| crystal | symmetry | method | real part of the dielectric constant at a wavelength of 633 nm | dielectric loss factor ε″ at 633 nm wavelength |
|---|---|---|---|---|
| AlCr | P4/nmm | r2SCAN | 11 | 25 |